According to r²SCAN+rVV10, VHfAlO6 [Pna21] has a cell volume V (Z = 4) of 349.6 Å³.